[r²SCAN] La3Pt8Ga3 (C2/m): density = 13.26 g/cm^3, signed distance to the hull of all other phases (positive above) = -5 meV per atom, cohesive energy of the solid = 5.76 eV atom⁻¹, electronic density of states at the Fermi level N(EF) = 0.32 per eV per atom
[r²SCAN] Cu2ZnSnS4 (CZTS) (I-42m), neutral S vacancy, S-rich limit: defect formation enthalpy ΔHf = 1.99 eV
[HSE] Hf5W (P4/mmm): lowest optical phonon frequency at Γ (imaginary shown as negative) = 61.73 1/cm
[r²SCAN] MgZrRh2 (P4/mmm): R at λ = 450 nm = 41 %, R at λ = 550 nm = 48 %, R at λ = 633 nm = 55 %, R at λ = 650 nm = 56 %
[GGA-PBEsol] Y2InSn (Amm2) (remark: without LO-TO splitting): highest phonon wavenumber at q = 0 (without LO–TO splitting) = 173 1/cm
[r²SCAN] Ti2NbZn (P4/mmm): unscreened free-carrier plasma energy ħω_p = 3.26 eV, smallest principal Drude plasma energy ħω_p = 1.80 eV, lowest-energy plasmon = 17.79 eV, solar energy absorption of an opaque layer = 42 %, visible light transmittance of a 10 nm film = 18 %, hyperbolic bandwidth = 0.00 eV
[r2SCAN with HSE06 band edges] Ca(OH)Cl (P63mc), Cl vacancy, in the growth that favours it most (remark: further charges may be stable): midgap formation energy = 0.96 eV
[r²SCAN] Cr2VBO6 (Pna21): total magnetic moment per atom = 0.00 μ_B/atom
[r2SCAN+rVV10] C30H26N12S2 (P-1): me* (DOS) = 15 m_0, conduction band effective density of states Nc at room temperature = 1.4e+21 per cm³, energy separation to the next conduction band = 0.07 eV, effective mass (holes) = 7.7 m_0, hole DOS mass mdh = 6.7 m_0, NV (300 K) = 4.3e+20 per cm³
[r2SCAN+rVV10] La10Bi3Te3 (P-62m): σ_abs/V for a small spherical nanoparticle in water at λ = 400–700 nm = 19 μm²/μm³, σ_abs/V for a small spherical nanoparticle in water at λ = 700–1350 nm = 8.6 μm²/μm³
[LDA] Li3ReO4 (I-42m): calculated energy gap = 0.75 eV
[r²SCAN] La6Ir2O (001) surface (P21/c), top layer half a plane of O, then 2 La: WF = 2.52 eV
[MACE-MPA-0 (machine-learned potential)] NaBa2SbO (P4/mmm): second-order elastic constant C44 = 28.49 GPa, νH = 0.236, speed of sound (longitudinal, polycrystalline) = 3.906 km s⁻¹, vt (polycrystal) = 2.296 km s⁻¹, ΘD (elastic) = 245.7 K
[r2SCAN+rVV10] Mg(0001)/WSSe monolayer (Se side down) contact: unrelaxed work of adhesion = 0.386 J m⁻², interface distance d = 2.94 Å, contact work function = 3.92 eV, vacuum-level shift ΔE_vac upon sheet adsorption = 0.748 eV
[PBEsol+DMFT at 600 K with a fixed double counting] Fe13Rh3 (P4/mmm): share of the density of states projected onto magnetic ions at the poorer gap edge in dynamical mean-field theory (0 if there is no gap or a wide band sets it) = 0.00 %
[LDA] Nb4W3Mo4 (110) surface (C2/m), 13.3-Å-thick slab: calculated energy gap = 0.00 eV
[HSE] AlGa3SbAs3 (Pm): calculated energy gap = 0.89 eV
[HSE] Tl3La3NpS8 (R-3m): calculated energy gap = 2.03 eV
[r²SCAN] Mg5Ga2 (Ibam): Ga-site Vzz = -1.96 ×10²¹ V/m², electric field gradient asymmetry η at the gallium nucleus = 0.16, magnitude of the Ga quadrupole coupling constant = 8.12 MHz, highest zero-field quadrupole resonance frequency of the Ga nuclei = 4.08 MHz
[rVV10] C16H8Se3 (P212121): E_form = 0.07 eV atom⁻¹
[derived from HSE06 and from r2SCAN's bands fitted to HSE06's (with spin-orbit coupling)] MgGa2GeN4 (I-42m), temperature: 300, bands: hse06, carriers: holes, doping: 19: bandgap calculated with spin–orbit coupling (SOC) = 3.43 eV
[r2SCAN+rVV10] Y4Sb2TeSe (P2/m): calculated energy gap = 0.00 eV
[HSE] double perovskite Ba2DySbO6, electrons as charge carriers: maximum S²σ/τ at room temperature for abs(S) ≥ 100 μV/K = 2.5 ×10¹⁰ W/(m K² s), maximum S²σ/τ at 600 K for abs(S) ≥ 100 μV/K = 7.4 ×10¹⁰ W/(m K² s)
[r²SCAN] PrTiN2 (001) surface (Pmmn): r2SCAN E_ads(NH3, molecular) = -0.79 eV
[r²SCAN] Ta6PtAl (Pm-3): CIELAB lightness = 84, a* = -1, CIE b* = 5, C*ab = 5
[r²SCAN] CoNi2Al3 (P-3m1): E_form = -0.60 eV atom⁻¹
[r²SCAN] Ta/SiGe(001) contact: interfacial energy = 0.36 J m⁻²
[r²SCAN] CuAg2Au5 (I4/mmm): elastic constant C11 = 161 GPa, elastic constant C12 = 130 GPa, elastic constant C13 = 127 GPa, elastic constant C33 = 166 GPa, elastic constant C44 = 38.5 GPa, elastic constant C66 = 40.3 GPa
[r²SCAN] Nb2FeAl3 (P63/mmc): Al-site Vzz = -1.24 ×10²¹ V/m², electric field gradient asymmetry η at the aluminum nucleus = 0.01, magnitude of the Al quadrupole coupling constant = 4.38 MHz, highest zero-field quadrupole resonance frequency of the Al nuclei = 1.31 MHz
[r2SCAN+rVV10] Sr2LaTaO6 (R-3): E_form = -3.41 eV atom⁻¹
[r2SCAN+rVV10] K2MgBr6 (C2/m): K-site Vzz = 1.85 ×10²¹ V/m², electric field gradient asymmetry η at the potassium nucleus = 0.81, magnitude of the K quadrupole coupling constant = 2.69 MHz, highest zero-field quadrupole resonance frequency of the K nuclei = 1.48 MHz, Mg-site Vzz = -2.45 ×10²¹ V/m², electric field gradient asymmetry η at the magnesium nucleus = 0.54
[r2SCAN+U+rVV10 shifted to the HSE06 gap] NiSb2F8·6H2O (P21/c): direct absorption onset at α = 1 μm⁻¹ = 6.50 eV, calculated absorption onset relative to the band gap = 0.18 eV, direct absorption onset at α = 10 μm⁻¹ = 6.96 eV, α_direct at λ = 589 nm = 0.00 per μm, ideal solar cell efficiency for a 0.5 μm thick absorber with direct absorption only = 0.0 %